crystal	space group	functional	result
AlFeNiTi	F-43m	PET-OMat-S (machine-learned potential)	cell volume per atom 12.5 A^3/atom
Ga2Lu	Imma	r2SCAN	room-temperature resistivity 25.0 μΩ-cm
Br2I4PuRb2	C2/m	r2SCAN+rVV10	Pu-site μ_spin magnitude (incl. SOC) 3.93 Bohr magnetons
Ta3V2W	Cmmm	r2SCAN	maximum ρλ over the transport axes 20.7 ×10⁻¹⁶ Ω m²